| compound | space group | case | experiment | theory | remark | result |
|---|---|---|---|---|---|---|
| TiAl(001)/LaInO$_{3}$(100) | - | - | - | r²SCAN+rVV10 | this method failed a lab check: work of separation | work of separation 3.81 J/m² |
| Y4Cu2LiAgC2 | I4/mmm | - | - | PET-OMAD-S (machine-learned potential) | - | volume 18 Å³/atom |
| monoclinic In1 La2 O6 Sc1 | P2$_{1}$/c | - | - | r2SCAN meta-GGA | - | rms displacement at 298 K (In, a) 0.061 Å; rms displacement at 298 K (In, b) 0.060 Å; rms displacement at 298 K (In, c) 0.060 Å; rms displacement at 298 K (O, a) 0.085 Å; rms displacement at 298 K (O, b) 0.087 Å; rms displacement at 298 K (O, c) 0.088 Å |
| rhombohedral C3 Mo1 Nb1 Ta2 | R3m | - | - | r2SCAN meta-GGA | - | density of states within about 0.4 eV of the Fermi level 0.407 states/eV per atom |
| cubic B1 Ge1 Ni3 | Im$\bar{3}$ | - | - | r2SCAN meta-GGA | - | formation energy -0.1 eV/atom |
| Ba2MgSi2O7 | P-421m | Si 2p core level, reference: silicon, in space group 227 | - | r2SCAN meta-GGA | - | binding energy from the valence band top 99.02 eV; binding energy shift 0.23 eV; initial state part of the shift -2.07 eV; screening part of the shift 2.30 eV |
| Li4Cd2InVS8 | P2 | - | - | HSE06 hybrid DFT | - | theoretical least direct gap 2.16 eV |
| trigonal Ga3 In1 N4 | P3m1 | nitrogen on the indium site, atomic chemical potentials pinned by the products of host decomposition | - | r²SCAN with HSE06 band edges | - | formation energy with Fermi level at valence band top (charge +2) 2.62 eV; formation energy with Fermi level at valence band top (charge +1) 3.07 eV; formation energy with Fermi level at valence band top (charge 0) 4.37 eV; formation energy with Fermi level at valence band top (charge -1) 6.99 eV |
| monoclinic Gd1 O6 Os1 Sr2 | P2$_{1}$/c | - | - | r2SCAN meta-GGA | - | largest spin moment within a sphere 6.82 μB; best other order less best altermagnet -0.3 meV per magnetic atom |
| GaP$_{1-x}$As$_{x}$ (x = 0.893) | P6$_{3}$mc | disordered solid solution | - | HSE06 hybrid DFT | - | theoretical band gap with spin-orbit coupling 1.39 eV |
| tetragonal La4 N5 Y1 | I4 | - | - | r²SCAN + SOC | The undoped crystal's own electrons and holes change the coefficient by 10 μV/K or more up to 10¹⁹ per cm³ at 600 K and up to 10²⁰ at 900 K, and the second set's often at heavier doping and lower temperature too. Those values, of which some even have their sign reversed, hang on the gap, and on giving electrons and holes the same relaxation time. r2SCAN usually makes a gap too narrow. HSE06 gives these bands a gap of 0.92 eV | undoped conductivity over relaxation time (a, 300 K) 0.00041 ×10¹⁸ per Ω m s; undoped conductivity over relaxation time (a, 600 K) 0.11 ×10¹⁸ per Ω m s; undoped conductivity over relaxation time (a, 900 K) 0.93 ×10¹⁸ per Ω m s; undoped conductivity over relaxation time (c, 300 K) 0.00016 ×10¹⁸ per Ω m s; undoped conductivity over relaxation time (c, 600 K) 0.044 ×10¹⁸ per Ω m s; undoped conductivity over relaxation time (c, 900 K) 0.36 ×10¹⁸ per Ω m s |
| Y3Mg2Al | P-3m1 | - | - | r2SCAN meta-GGA | - | bulk modulus 52 GPa |
| monoclinic Cr1 K1 Li1 Se3 | P2$_{1}$/m | - | - | r2SCAN meta-GGA | - | formation energy -1.0 eV/atom |
| HgCdSe2 | I-42d | (101) surface, ending in half a plane of Hg over Se and Hg, from the bulk band edges | - | r²SCAN+rVV10 | - | surface electron affinity 5.8 eV |
| alpha-manganese molybdate | - | - | density 4.05 g/cm³ (monoclinic, 298 K) | r²SCAN+U | - | density 4.14 g/cm³; energy above competing phases 18 meV/atom |
| monoclinic Ca1 In4 N4 Na1(10$\bar{2}$) | P2/m | - | - | r²SCAN+rVV10 | - | work function 3.5 eV |
| CaLaAgTeSe2 | Cmcm | - | - | r²SCAN+rVV10 | - | gap slope with pressure 7.7 meV/GPa; theoretical gap slope with log volume -0.30 eV; theoretical least direct gap slope with log volume -0.35 eV; hydrostatic bulk modulus 39.0 GPa |
| Ra3SrZn2W2O12 | R3m | - | - | r2SCAN meta-GGA | - | nearest neighbours (W–O) 1.92 Å; nearest neighbours (Zn–O) 2.14 Å; nearest neighbours (Sr–O) 2.83 Å; nearest neighbours (Ra–O) 2.87 Å |
| BeCl2·4H2O | P21/c | - | - | r²SCAN + SOC | - | valence spin splitting 0.00 meV; valence spin splitting coefficient α 0.00 eV Å; conduction spin splitting 0.00 meV; conduction spin splitting coefficient α 0.00 eV Å |
| trigonal zinc thiogallate (ZnGa$_{2}$S$_{4}$) | P$\bar{3}$m1 | - | - | rev-vdW-DF2 | - | mean electron effective mass 0.21 m_e |
| cubic copper(I) phosphate (Cu$_{3}$PO$_{4}$) | P$\bar{4}$3m | - | - | r2SCAN meta-GGA | - | states at the Fermi level per eV per atom of its element (Cu 3d) 0.21; states at the Fermi level per eV per atom of its element (P 3p) 0.002; states at the Fermi level per eV per atom of its element (O 2p) 0.040 |
| monoclinic Ho1 Rb3 Sc2 Te6 | C2/m | - | - | HSE06 hybrid DFT | 4f levels left out | theoretical band gap 1.7 eV |
| hexagonal lanthanum oxide | P$\bar{3}$m1 | missing lanthanum atom | - | HSE06 hybrid DFT | the host may rearrange around v_La(-1) | net spin moment (charge -1) 0 μB |
| monoclinic strontium orthoborate (Sr$_{3}$(BO$_{3}$)$_{2}$) | C2/m | - | - | r2SCAN meta-GGA | - | energy above hull 49 meV/atom; cohesive energy 6.21 eV/atom; density 4.31 g/cm³ |